Computed values

Within PET-OMat-S (machine-learned potential), hexagonal PbTaS2 (space group No. 194) is found to have a cell volume of 178.2 Å³ and a number of atoms in the cell of 8.
tetragonal MoNb2Hf (space group No. 123) was studied in PET-OMAD-S (machine-learned potential), where its cell volume equals 71.15 Å³, its number of atoms in the cell equals 4 and its volume per atom equals 17.79 Å³.